Computed values

According to DFT (r2SCAN), cubic CsGeBr3 has a net magnetic moment per f.u. of 0.00 μB.

At the hybrid DFT (HSE06) level, MnBr2 (P-3m1) (remark: in its own antiferromagnetic order) shows a net magnetic moment per f.u. of 0.00 μB.